formula & space group & system & theory & remark & result \\
\hline
tetragonal ordered Ta$_{0.5}$Nb$_{2.5}$Mo$_2$Rh & I4/mmm, No. 139 & - & DFT (r2SCAN) & - & mean density of states in a window of roughly ±0.4 eV centred on E$_F$ 0.662 states/eV per atom; highest Γ-point phonon frequency of the simulation cell 265.3 cm⁻¹; energy of mixing ΔE$_{mix}$ (reference states: Ta$_3$Mo$_2$Rh and Nb$_3$Mo$_2$Rh, both in space group P4/mmm) 1.094 meV per atom \\
tetragonal NaBaTeF & P4/nmm, No. 129 & - & LMBJ & doubtful & effective mass of electrons 0.72 m₀ \\
trigonal CaRhTeO$_6$ & P312, No. 149 & - & DFT (r2SCAN) & - & basal-plane hole effective mass 2.3 m₀; hole effective mass along [001] 3.1 m₀ \\
monoclinic MnRhTiSe$_4$ & Cm, No. 8 & temperature: 600 K & DFT (r2SCAN) & metallic, and in good metals electrons carry most of the heat; the lattice part leaves out scattering by electrons, so may be too high & single-grain lattice thermal conductivity κ$_l$ (a axis, 100 nm grain) 0.62 W m⁻¹ K⁻¹; lattice thermal conductivity along the b axis within a single 100 nm grain 1.1 W m⁻¹ K⁻¹; phonon thermal conductivity in the c direction inside one 100 nm grain 0.68 W m⁻¹ K⁻¹ \\
rhombohedral Ti$_3$PtS$_8$ & R$\bar{3}$m, No. 166 & - & HLE17 & - & theoretical direct band gap 0.332 eV \\
Ba2LaSbO6 & R-3 & - & DFT-PBEsol & - & frequency of the lowest Γ-point optical mode (negative values denote imaginary frequencies) 36.44 cm⁻¹ \\
orthorhombic NaPbClF$_2$ & Cmcm, No. 63 & - & DFT (r2SCAN) & - & m*$_h$,a 0.99 m₀; hole effective mass along [001] 7.8 m₀; hole mass along the b-axis 33 m₀ \\
rhombohedral Ni$_2$Fe$_3$W(PO$_4$)$_6$ & R3, No. 146 & - & hybrid DFT (HSE06) & - & max. abs. magnetic moment per Fe atom (within atomic spheres) 4.06 Bohr magnetons; max. abs. magnetic moment per Ni atom (within atomic spheres) 1.77 Bohr magnetons; max. abs. magnetic moment per W atom (within atomic spheres) 0.43 Bohr magnetons \\
Cmcm YGe(111) on Pmn21 Te2SO7(010) & - & - & r2SCAN+rVV10 & this method failed a lab check: work of separation & separation work 0.857 J m⁻² \\
CsTlTiO3 & Cmcm & - & DFT (r2SCAN) & - & average Bader charge of Cs 0.83 e; average Bader charge of Tl 0.69 e; average Bader charge of Ti 2.23 e; average Bader charge of O -1.25 e \\
orthorhombic Pd$_3$Au$_2$Ga$_8$ & Cmmm, No. 65 & - & DFT (r2SCAN) & - & electronic density of states N(E$_F$) with SO coupling 0.29 per eV per atom \\
tetragonal RuAl$_5$ & I4/mcm, No. 140 & - & DFT-PBEsol & without LO-TO splitting & highest Γ-point phonon frequency 450 cm⁻¹ \\